Calculated properties

When a Tl₂MnF₅·H₂O(010) slab in No. 63 (terminated by O over 2 H, 2 F, 2 Tl and Mn₂F₆, from the bulk band edges) is calculated with r2SCAN+U+rVV10, the surface electron affinity is 4.96 eV.
We ran PBEsol on a slab model of the (110) surface of PtLaAs (roughly 7 angstroms thick, using the ordered phase's crystallographic axes) and found that its electron affinity is 3.57 eV.
We ran r2SCAN on a MgLa₂O₄(111) slab in No. 64 (terminated by O over La, La, O and O, from the bulk band edges) and found that its surface electron affinity is 0.69 eV.
When the (001) surface of NbP2S8 in P-4n2 (ending in S over 2 S, P and S, from the bulk band edges) is calculated with HSE06, the surface electron affinity is 3.71 eV.
When the (110) surface of YCu2O4 in C2/c (ending in half a plane of Cu over YO, from the bulk band edges) is calculated with r2SCAN, the surface electron affinity is 5.01 eV.
When the (010) surface of Ba2CoSi2O7 in C2/c (ending in 2 Ba over 2 O, from the bulk band edges) is calculated with HSE06, the surface electron affinity is -1.27 eV.
When a (112)-oriented surface of scheelite-type sodium rhenate(VII) (terminated by O over O, O and O, from the bulk band edges) is calculated with HSE06, the surface electron affinity is 4.01 eV.
When a PtSc₆Se₅(010) slab in No. 12 (5.7 Å slab) is calculated with PBEsol, the surface electron affinity is 3.16 eV.
When a wurtzite copper(I) hydride(11-20) slab (4.2 Å slab) is calculated with PBEsol, the surface electron affinity is 3.86 eV.
When a La₄O₄Se₂S(010) slab in No. 38 (terminated by S (out of La₄O₄Se₂S) over La₄O₄S (out of La₄O₄Se₂S) and La₄O₄Se₂S, from the bulk band edges) is calculated with r2SCAN, the surface electron affinity is 3.02 eV.
When a La₂Si₃O₉(11-2) slab in No. 12 (terminated by O over O and 2 O, from the bulk band edges) is calculated with HSE06, the surface electron affinity is 1.63 eV.
When a Zn₂PbCs₂S₄(010) slab in No. 12 (6.1 Å slab) is calculated with HSE06, the surface electron affinity is 0.92 eV.
When a FeMg₂TeO₆(001) slab in No. 1 (terminated by Fe over 3 O, from the bulk band edges) is calculated with r2SCAN+U, the surface electron affinity is 3.71 eV.
When the (10-10) surface of Na2O2 in P-62m (ending in Na over 2 O, Na and Na2O2, from the bulk band edges) is calculated with HSE06, the surface electron affinity is 0.66 eV.
We ran r2SCAN on a Mg₃NF₃(210) slab in No. 221 (terminated by half a plane of MgF₂ over Mg₂NF, from the bulk band edges) and found that its surface electron affinity is 1.29 eV.
We ran PBEsol on a two-dimensional crystal of Sn₂TiSe₆ (+1% in-plane biaxial strain) and found that its electron affinity is 5.69 eV.